- PaCe4O10 (#139): DFT (r2SCAN) atomic volume 13.5 Å^3/atom
- In3AlAs4 (P-43m), electrons: r2SCAN + SOC (remark: The undoped crystal's own electrons and holes change the coefficient by 10 μV/K or more up to 10¹⁸ per cm³ at 900 K, and the second set's often at heavier doping and lower temperature too. Those values hang on the gap, and on giving electrons and holes the same relaxation time. r2SCAN usually makes a gap too narrow. HSE06 gives these bands a gap of 0.93 eV) maximum PF/τ at 900 K with a Seebeck coefficient of at least 100 μV/K in magnitude 4.5 ×10¹⁰ W/(m K² s)
- YGeS (#139): DFT (r2SCAN) nearest-neighbour Ge–Ge distance 2.66 angstrom, minimum Y–S interatomic distance 2.76 angstrom
- LaW2Ge2C (P4/mmm): DFT (r2SCAN) atomic volume 17.0 Å^3/atom